Calculated properties

Calculations on the (10-10) surface of CaAl2Si2-type BaMg2As2 (P-3m1) (ending in half a plane of Ba over MgAs) with r2SCAN+rVV10 yield a Δz of surface Ba (positive away from the slab center) of -0.09 angstrom.

With DFT (r2SCAN), we obtain for a rhombohedral Li₃SrMnN₃(101̄4) slab (R3̄) (outermost layer Li (out of LiN), subsurface N (out of LiN) and Li) a Δz of surface Li (positive away from the slab center) of -0.20 angstrom.

With DFT (r2SCAN), we obtain for a monoclinic Ni₅Ge(001) slab (C2/m) (outermost layer half a plane of Ge, subsurface Ni) a Δz of surface Ge (positive away from the slab center) of -0.20 angstrom.

With DFT (r2SCAN), we obtain for a monoclinic MgGa₂TeO₆(100) slab (C2/c) (outermost layer Ga, subsurface O) a Δz of surface Ga (positive away from the slab center) of -0.07 angstrom.